Calculated properties

When SnNiPd$_{2}$ [No. 225] is calculated with SevenNet-0 (machine-learned potential), the min. optical phonon freq. at Γ (imag. as negative) is 93.56 cm^-1.
We ran WC+SOC on AuSi [No. 194] and found that its density of states within about 0.2 eV of the Fermi energy is 0.396 states/eV per atom and its average band velocity magnitude at E$_{F}$ is 8.294 10⁵ m/s.
We ran r2SCAN+rVV10 on C$_{24}$H$_{26}$N$_{2}$O$_{2}$Si$_{2}$ [No. 2] and found that its avg. Bader charge (N) is -1.21 e, its avg. Bader charge (Si) is 2.96 e, its avg. Bader charge (C) is -0.10 e and its avg. Bader charge (O) is -1.12 e.
We ran HSE06 on a zinc self-interstitial (Zn$_{\mathrm{i}}$) in ordered Mg$_{0.75}$Zn$_{0.25}$O [No. 221] (remark: further charges may be stable) and found that its (2+/1+) charge transition level above the VBM is 3.31 eV, its (2+/1+) charge transition level below the CBM is 0.90 eV, its (1+/0) charge transition level above the VBM is 3.74 eV and its (1+/0) charge transition level below the CBM is 0.46 eV.
When FrOH·H2O [Cmc21] is calculated with r2SCAN, the avg. Bader charge (Fr) is 0.89 e, the avg. Bader charge (O) is -1.34 e and the avg. Bader charge (H) is 0.59 e.
We ran r2SCAN+rVV10 on ordered GeTe$_{0.75}$S$_{0.25}$ [No. 13] and found that its E$_{hull}$ is 79 meV per atom, its E$_{coh}$ is 3.40 eV per atom, its crystallographic density D$_{x}$ is 5.70 g cm⁻³ and its SOC-corrected formation energy is -0.041 eV per atom.
We ran r2SCAN on Li3LuP2 [P-3m1] and found that its energy offset between the first and second valence bands is 0.24 eV.
We ran r2SCAN shifted to the HSE06 gap on Cu2CdCl4 [P-42m] and found that its computed onset energy in excess of the band gap E$_{g}$ is 0.03 eV, its photon energy at which the direct absorption coefficient reaches 10 μm⁻¹ is 4.06 eV, its absorption coefficient at 589 nm from direct transitions is 0.00 per μm and its ideal solar cell efficiency for a 0.5 μm thick absorber with direct absorption only is 12.0 %.
We ran r2SCAN on MnSc2S4 [Fd-3m] and found that its phonon MFP at 50% of cumulative κ$_{L}$ at room temperature from the Boltzmann transport equation with r2SCAN is 120.6 nm and its four-phonon scattering rate of heat-carrying phonons normalized to their total rate at room temperature (Boltzmann equation, r2SCAN functional) is 6.0 %.
When a lanthanum-site vacancy (V$_{\mathrm{La}}$) in CuLaS$_{2}$ [No. 14] is calculated with r2SCAN with HSE06 band edges (remark: further charges may be stable), the (1+/1-) charge transition level above the VBM is 0.18 eV, the (1+/1-) charge transition level below the CBM is 2.02 eV, the (1-/2-) charge transition level above the VBM is 0.56 eV, the (1-/2-) charge transition level below the CBM is 1.63 eV, the (2-/3-) charge transition level above the VBM is 0.62 eV and the (2-/3-) charge transition level below the CBM is 1.57 eV.
We ran r2SCAN+U on ziesite (copper divanadate) and found that its avg. Bader charge (Cu) is 1.32 e, its avg. Bader charge (V) is 2.31 e and its avg. Bader charge (O) is -1.04 e.
We ran PET-MAD-S 1.6+D3(BJ) (machine-learned potential) on ordered Mg$_{0.5}$Zn$_{0.5}$Se [No. 187] (uniaxial [0001] strain of +1%) (remark: without LO-TO splitting) and found that its maximum zone-center phonon frequency (no LO-TO splitting) is 326 cm^-1.
When MnCrW$_{2}$ [No. 225] is calculated with SOGGA11, the incompressibility is 257 GPa.
We ran r2SCAN on GaRu$_{3}$Ta$_{2}$ [No. 123] and found that its principal component of the electric field gradient at the tantalum site is 7.83 ×10²¹ V/m², its asymmetry parameter η of the Ta EFG tensor is 0.00, its magnitude of the Ta quadrupole coupling constant is 600 MHz, its highest zero-field quadrupole resonance frequency of the Ta nuclei is 129 MHz, its principal component of the electric field gradient at the gallium site is -3.77 ×10²¹ V/m² and its asymmetry parameter η of the Ga EFG tensor is 0.00.
When ZrCuP$_{2}$ [No. 129] (at 6 gigapascals) is calculated with LDA, the mean atomic volume is 14 Å3/atom.
We ran Boltzmann equation in PBEsol on cubic BAs [F-43m] (temperature: 300) and found that its average phonon thermal conductivity at room temperature from Boltzmann transport with the PBEsol functional is 1245.94 W/mK, its smallest principal value of the PBEsol BTE lattice thermal conductivity tensor at room temperature is 1245.94 W/mK, its ratio of κ$_{ph}$ in the most conductive direction to that in the least conductive (300 K, Boltzmann equation, PBEsol) is 1.00, its phonon ⟨Γ/ω⟩ at room temperature (PBEsol, BTE) is 0.03 % and its coherence fraction κ$_{C}$/κ$_{L}$ at room temperature (PBEsol, BTE) is 0.05 %. When it is measured, the thermal conductivity is 1200 W/(m K) (zincblende, single crystal, two-step CVT growth).
We ran PBEsol on ZnMn$_{3}$Ca$_{4}$ [No. 25] (at 1.5 gigapascals) and found that its density of states within about 0.2 eV of the Fermi energy is 0.938 states/eV per atom, its spin polarization P close to the Fermi level is -49.50 % and its maximum spin magnetic moment on a single atom is 3.453 Bohr magnetons.
We ran HSE06+D3 on CdMgBaAs$_{2}$ [No. 129] and found that its formation energy per atom is -0.9 eV per atom.
We ran r2SCAN+U on VCaP$_{2}$O$_{7}$ [No. 14] and found that its principal component of the electric field gradient at the calcium site is 4.39 ×10²¹ V/m², its asymmetry parameter η of the Ca EFG tensor is 0.20, its magnitude of the Ca quadrupole coupling constant is 4.33 MHz, its highest zero-field quadrupole resonance frequency of the Ca nuclei is 0.924 MHz, its principal component of the electric field gradient at the vanadium site is -0.92 ×10²¹ V/m² and its asymmetry parameter η of the V EFG tensor is 0.74.
We ran HSE06+BSE on C$_{2}$Cl$_{6}$Zn [No. 14] (at 2 gigapascals) and found that its E$_{B}$ of the lowest-lying direct exciton is 1.484 eV, its photon energy of the first optically allowed exciton resonance is 3.338 eV and its 589 nm refractive index with excitonic contributions included is 1.920.
When electrons in Sr2Mg(BO3)2 [C2/m] is calculated with HSE06 with spin–orbit coupling, the 900 K Seebeck coefficient when doped to 1e+18 carriers per cubic centimeter is -581 μV/K, the 900 K Seebeck coefficient when doped to 1e+19 carriers per cubic centimeter is -384 μV/K, the 900 K Seebeck coefficient when doped to 1e+20 carriers per cubic centimeter is -200 μV/K and the 900 K Seebeck coefficient when doped to 1e+21 carriers per cubic centimeter is -92 μV/K.
We ran PBEsol on TiBi$_{2}$CaO$_{6}$ [No. 146] and found that its computed band gap E$_{g}$ is 2.9 eV.
When C$_{38}$H$_{32}$As$_{2}$ [No. 5] is calculated with r2SCAN+rVV10, the E$_{hull}$ is 178 meV per atom, the E$_{coh}$ is 5.16 eV per atom and the crystallographic density D$_{x}$ is 1.43 g cm⁻³.
When SrB2C2 [I4/mcm] is calculated with r2SCAN, the G-modulus is 98.4 GPa, the modulus of elasticity is 237 GPa, the Poisson's coefficient ν is 0.21, the crystallographic density D$_{x}$ is 3.73 g cm⁻³, the bulk modulus is 114 GPa and the elastic anisotropy index Aᵁ is 1.8.